First-principles data

## TlHF2 (No. 166)
N12 results
ΘD (elastic): 113.5 K

## hexagonal close-packed Rb
PET-OMat-S (machine-learned potential) results
ΘD (elastic): 76.35 K
experimental value: Rb (Im-3m): Debye temperature = 56 K (low temperature)

## YTiTaO6 (P-31c)
SOGGA11 results
ΘD (elastic): 467.4 K

## PbGaAlS4 (No. 125)
PBEsol results
ΘD (elastic): 264.8 K